cubic cobalt triphosphide (Im-3) by revPBE+D3 -> formation energy -0.62 eV atom⁻¹; vs experimental value: formation enthalpy = -204.7 kJ/mol (298 K, relative to white phosphorus)
cubic thallium manganese trichloride by r2SCAN, corrected for spin-orbit coupling -> formation energy -1.43 eV atom⁻¹
monoclinic Zn$_2$Hg$_2$STe$_2$Se (Pm) by PET-OMAD-S (machine-learned potential) -> formation energy -0.32 eV atom⁻¹
Ni2Zn3Sn2 (P63/mmc) by r²SCAN -> formation energy -0.19 eV atom⁻¹
BaPtZn (P63/mmc) by r²SCAN -> formation energy -0.73 eV atom⁻¹
DyRh₂Si₂ (I4/mmm, no. 139) by r²SCAN -> formation energy -1.20 eV atom⁻¹
cubic Be$_3$Cd$_4$Si$_3$O$_{12}$Te (P-43n) by r²SCAN -> formation energy -2.40 eV atom⁻¹
rhombohedral ZnCd$_2$Sn$_2$Te$_5$ (R3m) by r2SCAN+D3(BJ)-ATM -> formation energy -0.27 eV atom⁻¹
orthorhombic BAsO$_3$ (Pna2$_1$) by r²SCAN -> formation energy -1.88 eV atom⁻¹
trigonal Sn$_3$PbO$_8$ (P3$_2$21) by r²SCAN -> formation energy -1.24 eV atom⁻¹
cubic FeCu$_6$O$_8$ (Fm-3m) by r2SCAN+U -> formation energy -0.92 eV atom⁻¹
rhombohedral Al$_5$Ga$_3$As$_8$ (R3m) by GGA-PBEsol -> formation energy -0.39 eV atom⁻¹
Na5SrBr7 (Cmcm) by r2SCAN+rVV10 -> formation energy -1.94 eV atom⁻¹
tetragonal Nb$_2$Ba$_2$Se$_2$OF$_2$ (I4/mmm) by GGA-PBEsol -> formation energy -2.27 eV atom⁻¹
rhombohedral CoCsS$_2$ (R3m) by HSE -> formation energy -0.67 eV atom⁻¹
tetragonal MgAg$_2$SiS$_4$ (I-4) by r²SCAN -> formation energy -0.79 eV atom⁻¹